DFT results

BeCdSSe [R3m] was studied in DFT (LDA), where its unit cell volume (hexagonal axes, Z = 3) equals 239.8 Å³ and its volume per atom equals 19.98 Å³.
Within DFT-PBEsol, Cu2SnTe3 [Cc] is found to have a unit cell volume of 672.7 Å³ and a number of atoms in the cell of 24.
Within MACE-MPA-0 (machine-learned potential), Bi2TiAlO6 [P4/mmm] is found to have a conventional cell volume (Z = 1) of 117.6 Å³.
Within DFT-PBE, tetragonal Cu1 Ga8 Lu2 [P4/mmm] is found to have a cell volume of 201.8 Å³ and a number of atoms in the cell of 11.